Simulation summary

Calculations on Pb$_4$MgS$_3$Se$_2$ (I4mm) with SevenNet-0 (machine-learned potential) yield a cell volume V (20 atoms) of 536.3 Å³.
Calculations on NiP$_3$O$_9$ (P-1) with r2SCAN+U yield a unit-cell volume of 319.0 Å³ and a number of atoms in the cell of 26.
Calculations on RuNi$_2$Si$_6$ (P-3m1) with PBE yield a cell volume V (9 atoms) of 125.8 Å³.
With PBEsol, we obtain for AgVO3 (R-3) a cell volume V (hexagonal axes, 30 atoms) of 348.1 Å³ and a volume per atom of 11.60 Å³.
With PBE, we obtain for In (Im-3m) a conventional cell volume of 55.93 Å³ and a number of atoms in the cell of 2.
With PBE, we obtain for CaSrHfZrO$_6$ (F-43m) a unit cell volume of 568.4 Å³, a number of formula units Z of 4 and a volume per atom of 14.21 Å³.
Calculations on trigonal Te with PBE yield a unit-cell volume of 105.3 Å³ and a number of atoms in the cell of 3.
With SevenNet-l3i5 (machine-learned potential), we obtain for NaAgAsCl$_6$ (C2) a unit cell volume (18 atoms) of 478.2 Å³.
Calculations on CuAl2-type Mo$_2$B with LDA yield a volume of the conventional unit cell of 140.3 Å³ and a number of atoms in the cell of 12.
With GFN1-xTB (tight binding), we obtain for CuAu-ordered Ga2AsP (P-4m2) a unit cell volume (4 atoms) of 92.81 Å³.
With r2SCAN, we obtain for Sc$_3$RuGa$_3$Sn$_2$ (P-62m) a unit cell volume (9 atoms) of 176.6 Å³.
Calculations on Ba$_2$Ag$_4$Sn$_5$ (Immm) with r2SCAN yield a conventional cell volume of 595.5 Å³, a number of atoms in the cell of 22 and a volume per atom of 27.07 Å³.
With HSE06, we obtain for Pb$_2$ZnF$_6$ (Imm2) a conventional cell volume (Z = 2) of 266.4 Å³.
Calculations on PdSiS (Pca2$_1$) with r2SCAN+rVV10 yield a volume of the conventional unit cell (12 atoms) of 195.4 Å³.
With PBEsol, we obtain for ZrPbSiO$_6$ (P2) a unit cell volume (Z = 1) of 188.7 Å³.
With HSE06+D3, we obtain for Ge$_2$H$_6$O$_2$S (Cmcm) (remark: doubtful: two programs disagree under rVV10) a cell volume of 630.7 Å³, a number of formula units Z of 4 and a volume per atom of 14.34 Å³.
With r2SCAN, we obtain for GaP (I4mm) a unit-cell volume (Z = 2) of 71.89 Å³.
With r2SCAN, we obtain for ZrNbAg (P4/nmm) a unit cell volume (6 atoms) of 115.4 Å³ and a volume per atom of 19.23 Å³.
Calculations on TiTa$_4$Mn$_5$ (P4/mmm) with r2SCAN yield a cell volume V of 139.1 Å³ and a number of atoms in the cell of 10.
Calculations on Cs$_2$Mg$_3$NpF$_{12}$ (R-3m) with r2SCAN+U yield a cell volume (hexagonal axes, 54 atoms) of 887.8 Å³.
Calculations on Cs$_2$Se$_3$ (Cmc2$_1$) with r2SCAN+rVV10 yield a unit-cell volume (20 atoms) of 740.6 Å³.
With HSE06, we obtain for CoPt$_2$Ni$_2$ (I4mm) (remark: doubtful) a unit cell volume (10 atoms) of 133.7 Å³.
With r2SCAN, we obtain for CaMnGe (Pnma) a unit cell volume (Z = 4) of 252.2 Å³ and a volume per atom of 21.02 Å³.
Calculations on Rb$_2$CuAuC$_4$ (Pmmm) with MS1 yield a volume of the conventional unit cell of 215.7 Å³ and a number of formula units Z of 1.
With r2SCAN, we obtain for K$_4$Zr$_6$SbTe$_{11}$ (Pm) a unit cell volume of 753.9 Å³ and a number of formula units Z of 1.
With PET-OMAD-S (machine-learned potential), we obtain for InGaN2 (P3m1) a cell volume V (4 atoms) of 53.74 Å³ and a volume per atom of 13.44 Å³.
With rVV10, we obtain for AsTe (I4/mmm) a cell volume (8 atoms) of 231.3 Å³.
With r2SCAN, we obtain for LuTi$_3$C$_3$ (Cc) a volume of the conventional unit cell (28 atoms) of 355.9 Å³ and a volume per atom of 12.71 Å³.
Calculations on NaBH4 (Pnma) with r2SCAN yield a volume of the unit cell (Z = 4) of 213.6 Å³.
Calculations on antiperovskite Sc$_3$InB (Pm-3m) with r2SCAN yield a volume of the unit cell (Z = 1) of 102.6 Å³ and a volume per atom of 20.52 Å³.
With r2SCAN+U, we obtain for Mn$_3$SiS$_2$F$_6$ (C2) a volume of the unit cell (Z = 2) of 341.3 Å³ and a volume per atom of 14.22 Å³.
Calculations on vacancy-ordered double perovskite Rb$_2$PdBr$_6$ with r2SCAN yield a cell volume (Z = 4) of 1149 Å³.